| compound | space group | theory | result |
|---|---|---|---|
| monoclinic RbH2PO4 | P21/m | r2SCAN+rVV10 | volume of the unit cell (Z = 2) 201.3 Å³; volume per atom 12.58 Å³ |
| tetragonal TaV2Ga | P4/mmm | r2SCAN+rVV10 | volume of the unit cell (4 atoms) 58.75 Å³ |
| rhombohedral K4Au3I | R-3m | DFT (r2SCAN) | volume of the unit cell (hexagonal axes, Z = 3) 790.3 Å³ |
| tetragonal FePt6Cu | I4/mmm | EAM (force field) | volume of the unit cell (16 atoms) 222.7 Å³ |
| rhombohedral Ta2NbWC4 | R3m | DFT-PBEsol | volume of the unit cell (hexagonal axes) 258.9 Å³; number of formula units Z 3 |
| orthorhombic Hf4NbWN6 | Amm2 | hybrid DFT (HSE06) | volume of the unit cell 266.1 Å³; number of formula units Z 2; volume per atom 11.09 Å³ |
| tetragonal LaYbAs | P4/nmm | r2SCAN+rVV10 | volume of the unit cell (6 atoms) 160.5 Å³; volume per atom 26.75 Å³ |
| cubic Ca6AlSnO2 | Fm-3m | PET-OMat-S (machine-learned potential) | volume of the unit cell (40 atoms) 910.6 Å³ |
| tetragonal LaSc2Ni | P4/mmm | DFT-PBEsol | volume of the unit cell 87.00 Å³; number of formula units Z 1 |
| rhombohedral InAsTe3 | R3m | r2SCAN+rVV10 | volume of the unit cell (hexagonal axes) 447.8 Å³; number of formula units Z 3 |
| tetragonal HfPt7 | I4/mmm | DFT (r2SCAN) | volume of the unit cell 251.7 Å³; number of formula units Z 2 |
| orthorhombic Sc3InZn2N2 | Amm2 | DFT-PBEsol | volume of the unit cell 244.6 Å³; number of formula units Z 2 |
| AgCuMgSnTe4 | I-4 | r2SCAN+rVV10 | volume of the unit cell 499.4 Å³; number of atoms in the cell 16 |
| monoclinic Sr2P2Se6 | P21/c | r2SCAN+rVV10 | volume of the unit cell (20 atoms) 533.6 Å³; volume per atom 26.68 Å³ |
| GaAl2BP4 | Pm | DFT-PBEsol | volume of the unit cell 143.0 Å³; number of atoms in the cell 8 |
| orthorhombic ordered PbSe0.5Te0.5 | Imma | GFN1-xTB (tight binding) | volume of the unit cell (32 atoms) 899.6 Å³ |